When AuAg₄Pd (C2/m) is calculated with r²SCAN, the principal component of the electric field gradient at the palladium site is -1.39 ×10²¹ V/m², the electric field gradient asymmetry η at the palladium nucleus is 0.07, the Pd NQCC (absolute value) is 22.2 MHz and the highest zero-field quadrupole resonance frequency of the Pd nuclei is 6.67 MHz.

When Ag₂CeTeO₆ (R3̄) is calculated with r²SCAN, the principal component of the electric field gradient at the silver site is 8.35 ×10²¹ V/m², the electric field gradient asymmetry η at the silver nucleus is 0.00, the principal component of the electric field gradient at the cerium site is -0.24 ×10²¹ V/m², the electric field gradient asymmetry η at the cerium nucleus is 0.00, the principal component of the electric field gradient at the tellurium site is -0.47 ×10²¹ V/m² and the electric field gradient asymmetry η at the tellurium nucleus is 0.00.

When Al₂Cu₂Ni₃ (C2/m) is calculated with r²SCAN, the principal component of the electric field gradient at the copper site is -2.62 ×10²¹ V/m², the electric field gradient asymmetry η at the copper nucleus is 0.42, the Cu NQCC (absolute value) is 13.9 MHz, the highest zero-field quadrupole resonance frequency of the Cu nuclei is 7.17 MHz, the principal component of the electric field gradient at the aluminum site is 0.91 ×10²¹ V/m² and the electric field gradient asymmetry η at the aluminum nucleus is 0.07.

We ran r2SCAN+U on CuMn4O8 (C2/m) and found that its principal component of the electric field gradient at the copper site is -14.5 ×10²¹ V/m², its electric field gradient asymmetry η at the copper nucleus is 0.07, its Cu NQCC (absolute value) is 77.1 MHz and its highest zero-field quadrupole resonance frequency of the Cu nuclei is 38.6 MHz.